* Y6PTe3S2 (space group C2/m): r²SCAN+rVV10 stiffness coefficient c11 141 GPa, stiffness coefficient c12 39.7 GPa, stiffness coefficient c13 55.7 GPa, stiffness coefficient c22 141 GPa, stiffness coefficient c23 55.9 GPa, stiffness coefficient c33 133 GPa
* GeO₂-SiO₂-TiO₂-Ta₂O₅ glass (molar ratio 35.6:28.9:24.4:11.1): r²SCAN with HSE06's shift (remark: a learned potential made the glass) theoretical optical band gap Eg from the Tauc plot 4.649 eV, refractive index n at λ = 633 nm 1.827
* Ca₂Pd₃Ga₉ (space group C2/c): r2SCAN Pd 4d orbital occupancy per atom 9.2, barycentre of the filled part of the Pd 4d band referenced to the Fermi energy -4.03 eV, Ga 4s orbital occupancy per atom 1.1, barycentre of the filled part of the Ga 4s band referenced to the Fermi energy -6.49 eV, Ga 4p orbital occupancy per atom 2.2, barycentre of the filled part of the Ga 4p band referenced to the Fermi energy -3.67 eV
* Mg₂IrAg (space group Fm3̄m): r2SCAN incompressibility 110 GPa
* Ca3Pd9GeB2 (space group P-3m1): r2SCAN lightness in the CIE L*a*b* color space 78, colour parameter a* -2, color parameter b* 2, metric chroma C*ab 3
* Ag₂BeSiSe₄ (space group I4̄), substitutional aluminum impurity at the beryllium site: HSE06 transition level ε(+1/0) measured from the VBM 2.41 eV, transition level ε(+1/0) measured down from the CBM 0.03 eV
* Sr₂MnO₃S (space group P4/nmm): r2SCAN Mn 3d orbital occupancy per atom 4.9, barycentre of the filled part of the Mn 3d band referenced to the Fermi energy -3.62 eV, O 2p orbital occupancy per atom 5.1, barycentre of the filled part of the O 2p band referenced to the Fermi energy -2.86 eV, S 3p orbital occupancy per atom 5.1, barycentre of the filled part of the S 3p band referenced to the Fermi energy -1.22 eV
* C₂₀H₂₂Cl₂CuN₂O₂ (space group P1̄): r²SCAN+rVV10 average QTAIM atomic volume of N 12.8 Å3, average QTAIM atomic volume of H 6.4 Å3, average QTAIM atomic volume of Cu 11.7 Å3, average QTAIM atomic volume of C 9.5 Å3, average QTAIM atomic volume of O 15.0 Å3, average QTAIM atomic volume of Cl 28.0 Å3